RhSeBr (space group P21/m) | r2SCAN+rVV10 | E_hull 0.0 meV atom⁻¹ | cohesion energy 3.90 eV per atom | mass density 6.44 g/cm^3
GaCsCl4 (space group Pnma) | r2SCAN+rVV10 | E_hull 0.0 meV atom⁻¹ | cohesion energy 3.36 eV per atom | mass density 3.04 g/cm^3
BiMgCa2Sb (space group Cmc21) | r2SCAN+rVV10 | E_hull 0.0 meV atom⁻¹ | cohesion energy 3.30 eV per atom | mass density 4.81 g/cm^3 | E_form (SOC) -0.972 eV per atom
C20H18N4O4 (space group P-1) | r2SCAN+rVV10 | E_hull 208 meV atom⁻¹ | cohesion energy 5.12 eV per atom | mass density 1.53 g/cm^3
Pu2TlK3Se6 (space group C2/m) | r2SCAN+rVV10 | E_hull 28 meV atom⁻¹ | cohesion energy 3.86 eV per atom | mass density 5.85 g/cm^3 | E_form (SOC) -1.466 eV per atom
PuK3I6 (space group P21/c) | r2SCAN+U | E_hull 6 meV atom⁻¹ | mass density 4.09 g/cm^3
LiTl2TaS4 (space group C2) | r2SCAN+rVV10 | E_hull 52 meV atom⁻¹ | cohesion energy 4.31 eV per atom | mass density 5.78 g/cm^3 | E_form (SOC) -0.898 eV per atom
Y3AsO6 (space group Cmc21) | r2SCAN | E_hull 72 meV atom⁻¹ | cohesion energy 6.42 eV per atom | mass density 5.13 g/cm^3
Bi6SeO12 (space group R-3) | r2SCAN | E_hull 103 meV atom⁻¹ | cohesion energy 3.77 eV per atom | mass density 8.81 g/cm^3 | E_form (SOC) -0.970 eV per atom
KCu2AsS3 (space group P-1) | r2SCAN | E_hull 12 meV atom⁻¹ | cohesion energy 3.48 eV per atom | mass density 3.88 g/cm^3
ZnCdS2 (space group P3m1) | r2SCAN | E_hull 36 meV atom⁻¹ | cohesion energy 2.97 eV per atom | mass density 4.49 g/cm^3
ScHgRbTe3 (space group Cmcm) | r2SCAN+rVV10 | E_hull 12 meV atom⁻¹ | cohesion energy 3.24 eV per atom | mass density 5.98 g/cm^3 | E_form (SOC) -1.030 eV per atom